DFT results

With HSE06 hybrid DFT, we obtain for Ba₂CuS₃ (Immm) a unit-cell volume of 322.3 Å³ and a number of atoms in the cell of 12.